[r2SCAN meta-GGA] CaFe2O4-type NaRh2O4 (remark: the magnetic order is undecided): max. atomic moment = 0.27 μ_B, μ_0M_s = 0.16 T, abs((N_↑ − N_↓)/(N_↑ + N_↓)) at EF = 44 %, energy by which FM order is favored over the best competing order = 2 meV per magnetic atom
[r2SCAN+rVV10] ULMOF-2 (C14H8Li2O4): E_hull = 144 meV atom⁻¹, E_coh per atom = 5.52 eV per atom, ρ = 1.62 g cm⁻³